We ran r²SCAN on AlMgSi (P4/nmm) and found that its Fermi-level DOS projected onto Al 3p orbitals (per eV per Al atom) is 0.24 and its Fermi-level DOS projected onto Si 3p orbitals (per eV per Si atom) is 0.24. We ran r²SCAN on FeSbTe (Pmn21) and found that its principal EFG component Vzz at the Fe site is -8.25 ×10²¹ V/m², its EFG asymmetry parameter η at the Fe site is 0.60, its principal EFG component Vzz at the Sb site is 27.9 ×10²¹ V/m², its EFG asymmetry parameter η at the Sb site is 0.71, its size of the Sb NMR quadrupolar coupling CQ is 367 MHz and its highest pure quadrupole resonance frequency of antimony is 102 MHz. We ran r²SCAN on FeNiPd₆ (P4/mmm) and found that its Fermi-level DOS projected onto Fe 3d orbitals (per eV per Fe atom) is 0.52, its Fermi-level DOS projected onto Ni 3d orbitals (per eV per Ni atom) is 1.45 and its Fermi-level DOS projected onto Pd 4d orbitals (per eV per Pd atom) is 0.70. We ran r2SCAN+rVV10 on AuBiZn₂ (P2₁/m) and found that its calculated density is 10.91 g/cm³, its decomposition energy ΔEd (compound minus competing phases) is 29 meV atom⁻¹, its cohesive energy is 2.55 eV per atom and its DOS(EF) is 0.27 per eV per atom. We ran B3LYP on Cu₂S₄SnZn (Pmn2₁) and found that its calculated energy gap between occupied and unoccupied states is 1.512 eV. When the (100) OSc₂ surface (I4₁/amd) is calculated with r²SCAN, the surface energy is 1.29 J/m^2. We ran r²SCAN on Y2MnRu3 (P63/mmc) and found that its L* is 81, its color coordinate a* is 0.00, its b* (CIELAB color) is 0.00 and its CIELAB chroma C* is 0.00. We ran HSE on Ba₂O₆ScV (Fm3̄m) and found that its calculated direct gap Eg^dir is 2.75 eV and its calculated band gap with SOC is 2.69 eV. We ran r²SCAN on BaCuO₂ (P4/mmm) and found that its net spin moment is 0.00 μB/atom. When Al2NP (R3m) (-1.5% biaxial strain in the (0001) plane) is calculated with rSCAN, the E_strain is 5.751 meV atom⁻¹ and the average in-plane stress (σxx + σyy)/2 (tensile > 0) is -4.129 GPa. We ran optPBE-vdW on PtCu3 (Cmmm) and found that its lowest zone-center optical phonon frequency (negative if imaginary) is 75.69 cm⁻¹. We ran r2SCAN with HSE06 band edges on the Zr_Pr defect in O₂Pr₂Te (I4/mmm) (remark: further charges may be stable; 4f levels left out) and found that its E(1+/0) - E_VBM is 1.61 eV and its E_CBM - E(1+/0) is 0.75 eV. When Ag2ZnBe3Al2Te8 (P1) is calculated with r2SCAN+rVV10, the calculated density is 5.35 g/cm³, the decomposition energy ΔEd (compound minus competing phases) is 27 meV atom⁻¹ and the cohesive energy is 3.36 eV per atom. When As₂Fe₂Sr (I4/mmm) is calculated with rVV10, the formation energy per atom is -0.50 eV per atom. We ran r²SCAN on AuPt₂Zn₃ (P4/mmm) and found that its N(EF) including spin-orbit coupling is 0.26 per eV per atom. When the K_Si defect in α-N₄Si₃ (P31c) (site 6c at 0.08 0.51 0) is calculated with DD-RSH-CAM, the E_ZPL (hole capture, initial charge -2) is 4.09 eV, the lattice relaxation energy for hole capture by the -2 charge state is 3.10 eV, the mean energy of the phonons coupled to hole capture by a centre of charge -2 is 34 meV, the lower limit of the Huang-Rhys parameter for hole capture at q = -2 is 91.8 and the classical barrier for nonradiative hole capture in charge state -2 is 0.08 eV.